Calculated properties

orthorhombic ZnSiN2 (Pna21) by r²SCAN+rVV10 -> cell volume per atom 10 Å³/atom
TaN(101̄1) [P6̄m2] on tetragonal BaO₂(001) by r²SCAN+rVV10 -> minimum atom–atom distance between film and substrate 2.02 Å, interface dipole Δ 0.11 eV
WSb₂S (C2/m) by r2SCAN meta-GGA -> ε″ (interband, 0.5 eV) 12, ε″ (interband, 0.75 eV) 17, ε″ (interband, 1 eV) 15, ε″ (interband, 1.25 eV) 8.7, ε″ (interband, 1.5 eV) 8.1, ε″ (interband, 2 eV) 12
Na₃PO₄ (Pmn2₁) by r2SCAN meta-GGA -> ρ_calc 2.53 g/cm³, decomposition energy ΔEd (compound minus competing phases) 14 meV/atom, cohesive energy (E_coh) 4.60 eV atom⁻¹ [measured: Na3PO4 (P-421c): cohesive energy = 3550.7 kJ/mol (enthalpy of atomisation at 298.15 K)]